According to r2SCAN+U, Sc2GaVO6 (scandium gallium vanadium oxide) [R3, no. 146] has a Curie–Weiss temperature of -11 K. At the r2SCAN+U level, Co2SiO4 [Imma] shows a Curie–Weiss temperature of 3.4 K. As measured, Co2SiO4 (orthorhombic, Pnma) has a Curie-Weiss temperature of -65 K. According to r2SCAN+U+rVV10, NaNi4(CO3)3(OH)3·3H2O [P63] has a Curie–Weiss temperature of -27 K. According to r2SCAN+U, chromic fluoride [Fd-3m, no. 227] has a Curie–Weiss temperature of -42 K. In the lab, CrF3 (rhombohedral, R-3c) shows a Curie-Weiss temperature of -125 K. According to r2SCAN+U, Cs3CrO4 (cesium chromium oxide) [C2, no. 5] has a Curie–Weiss temperature of 2.1 K. At the r2SCAN+rVV10 level, As2AuF12 [P-1, no. 2] shows a Curie–Weiss temperature of -1.5 K. According to r2SCAN+U, CsRa2Cr2F11 (cesium radium chromium fluoride) [I4/mmm, no. 139] has a Curie–Weiss temperature of -41 K. According to DFT-r2SCAN, MgMn3Se4 [Pmn21] has a Curie–Weiss temperature of -504 K. According to r2SCAN+rVV10, C5H4CuO4 [P41212, no. 92] has a Curie–Weiss temperature of -0.15 K. At the r2SCAN+U level, Cs4K2CuSi2O8 [P42/mnm] shows a Curie–Weiss temperature of -0.72 K. According to DFT-r2SCAN, Cs3TiTe3 (cesium titanium telluride) [C2/m, no. 12] (remark: The state that began with all its spins parallel has moments of quite other sizes, and lies 26 meV per spin above this order in r2SCAN+rVV10, which is far less than in the model. So its spins don't follow the model, and none of these values can be relied on) has a Curie–Weiss temperature of -376 K.